DFT results

Q: What does LDA give for a neutral Se vacancy defect (site 2 of 5) in GaIn7Te3Se5 in P3m1 (vs. pure elements, 48 atoms/cell) (remark: doubtful: it includes the strain energy of another functional's geometry)?
A: The defect formation energy is 2.65 eV.

Task: estimate the r²SCAN+rVV10 result for amorphous Hf0.5Zr0.31Si0.19O2 (remark: a learned potential made the glass; this method failed its lab check; its conductivities tend to be low).
Answer: Allen-Feldman thermal conductivity (600 K) 0.952 W/(m K)

Q: What does r²SCAN+rVV10 give for C16H17NO in Pc?
A: The energy above hull is 124 meV/atom, the cohesive energy is 5.00 eV/atom and the density is 1.31 g/cm³.

Q: What does SevenNet-0 (machine-learned potential) give for Bi2KCs5 in P-6m2 (remark: without LO-TO splitting)?
A: The top optical phonon is 89 cm⁻¹.